Computed values

Formula & Symmetry & Case & experiment & Theory & Remark & CBM depth below vacuum [eV] \\
\hline
(10-10) Hf2CN4 surface & #164 & terminated by half a layer of CN2 over HfN, from the bulk band edges & - & r2SCAN & - & 2.48 \\
LiGdCl4 & I41/a & (101) surface, ending in Cl over Li, from the bulk band edges & - & HSE06 & - & 2.96 \\
CsSmSiS4 & P212121 & (011) surface, ending in half a plane of S over half a plane of Sm, S, Si, half a plane of S and S, from the bulk band edges & - & HSE06 & 4f levels left out & 2.60 \\
(101) Fe2Sr3O5 surface & #71 & terminated by half a layer of Sr over Sr and O, from the bulk band edges & - & r2SCAN+U & - & 0.42 \\
(10-11) silver indium disulfide surface & #166 & terminated by half a layer of Ag over S, from the bulk band edges & - & r2SCAN & - & 5.29 \\
(010) ZnHg2Te3 surface & #9 & terminated by HgTe over HgTe, from the bulk band edges & - & HSE06 & - & 4.69 \\
(100) Al3LaCaO7 surface & #4 & terminated by Ca over half a layer of La and 2 O, from the bulk band edges & - & r2SCAN & - & -1.42 \\
Cs2GeBr6 & Fm-3m & (110) surface, 3.8 Å film & - & r2SCAN & - & 4.65 \\
(100) SnRaLi2Se4 surface & #121 & 10.7 Å film & - & PBEsol & - & 4.05 \\
(0001) ZrP2Se6 surface & #146 & terminated by 3 Se over P, from the bulk band edges & - & HSE06 & - & 4.32 \\
(110) calcium pyroniobate surface & #36 & terminated by O over Nb and O, from the bulk band edges & - & HSE06 & - & 2.88 \\
(101) chalcopyrite zinc silicon nitride surface & - & terminated by half a layer of N over Zn, from the bulk band edges & - & r2SCAN & - & 2.50 \\
(001) caesium tetrachloroaurate surface & #15 & terminated by half a layer of Cs over Cl, from the bulk band edges & - & HSE06 & - & 4.10 \\
ordered SnPtS0.5Se3.5 & #8 & two-dimensional crystal, 2 layers & - & HSE06 & doubtful & 4.54 \\
(001) C12H8CoN2O6 surface & #15 & terminated by 3 O over C, from the bulk band edges & - & r2SCAN+rVV10 & - & 5.54 \\
BiCuSeTe & #166 & two-dimensional crystal, 2 layers & - & r2SCAN+D3(BJ) & - & 4.51 \\
(20-1) WRb2Cl6 surface & #12 & terminated by RbCl3 over W, from the bulk band edges & - & r2SCAN+U+rVV10 & - & 4.40 \\
(010) cadmium(II) telluride surface & #61 & 18.4 Å film & CdTe (zinc blende, F-43m): surface electron affinity 4.28 eV (300 K) & HSE06 & - & 3.81 \\
(110) GaInNAs surface & #26 & 13.2 Å film & - & HSE06 & - & 4.45 \\
(11-20) ordered Mg0.4Cd0.6S surface & #166 & 3.8 Å film & - & PBEsol & - & 4.11 \\
(11-23) huntite-type samarium iron borate surface & - & terminated by O over 2 O, O and Sm, from the bulk band edges & - & r2SCAN+U & 4f levels left out & 4.39 \\
(100) zincblende indium monoantimonide surface & - & terminated by half a layer of In over Sb, from the bulk band edges & InSb (cubic, F-43m): surface electron affinity 4.59 eV & r2SCAN+rVV10 & - & 4.39 \\
CuAu-ordered GaAlN2 & P-4m2 & (100) surface, ending in GaN over AlN, from the bulk band edges & - & HSE06 & - & 2.62 \\
(001) Cr2TeO6 surface & #136 & terminated by half a layer of TeO2 over CrO2, from the bulk band edges & - & HSE06 & - & 3.68 \\
(010) Zn2MgO3 surface & #9 & 14.5 Å film & - & HISS & - & 2.96 \\
(103) Cu3Sr2O4Cl2 surface & #139 & terminated by O2Cl over Sr, from the bulk band edges & - & r2SCAN & - & 4.50 \\
(130) zirconium trisulphide surface & #63 & terminated by S over S (out of ZrS), Zr (out of ZrS), S and S, from the bulk band edges & - & HSE06 & - & 4.40 \\
CsCoCl3·2H2O & Pcca & (100) surface, ending in half a plane of CsCl over H, from the bulk band edges & - & HSE06 & - & 2.25 \\
CuBS2 & I-42d & (110) surface, ending in S over CuB, from the bulk band edges & - & r2SCAN & - & 3.36 \\
(110) AlCuTeS surface & #9 & terminated by Cu over Te and Cu, from the bulk band edges & - & HSE06 & - & 3.07 \\
(11-20) hexagonal lanthanum tribromide surface & - & terminated by Br over Br, from the bulk band edges & - & r2SCAN+rVV10 & - & 3.85 \\
(001) InSb2S4Cl surface & #12 & terminated by SbS over S, from the bulk band edges & - & r2SCAN+rVV10 & - & 3.77 \\